Calculated properties

Formula & Space group & experiment & Method & Result \\
\hline
C4H4N8O2 & P21/c & - & r2SCAN+rVV10 & distance to the convex hull 351 meV per atom; energy of cohesion 4.73 eV/atom; ρ 1.88 g/cm^3 \\
PdBi2O4 & P4/ncc & density 8.93 g/cm³ (tetragonal, Bi2CuO4 type, X-ray density, X-ray diffraction) & r²SCAN & distance to the convex hull 0.0 meV per atom; energy of cohesion 3.96 eV/atom; ρ 8.77 g/cm^3; DFT+SOC formation energy -0.984 eV/atom \\
Ca2MnO3 & I4/mmm & - & r2SCAN+U & distance to the convex hull 27 meV per atom; ρ 3.94 g/cm^3 \\
Ba4SbPO & I4mm & - & r2SCAN+rVV10 & distance to the convex hull 2 meV per atom; energy of cohesion 4.35 eV/atom; ρ 5.01 g/cm^3; DFT+SOC formation energy -1.767 eV/atom \\
Ca2La2Y3 & Cmmm & - & r²SCAN & distance to the convex hull 102 meV per atom; energy of cohesion 3.38 eV/atom; ρ 4.04 g/cm^3 \\
V12BaS16 & Cm & - & r²SCAN & distance to the convex hull 7 meV per atom; energy of cohesion 5.01 eV/atom; ρ 4.00 g/cm^3 \\
GaCsS2-mC16 & - & - & r2SCAN+rVV10 & distance to the convex hull 26 meV per atom; energy of cohesion 3.75 eV/atom; ρ 3.67 g/cm^3 \\
AmBa2SbO6 & R-3 & - & r²SCAN & distance to the convex hull 0.0 meV per atom; energy of cohesion 5.33 eV/atom; ρ 7.78 g/cm^3; DFT+SOC formation energy -2.752 eV/atom \\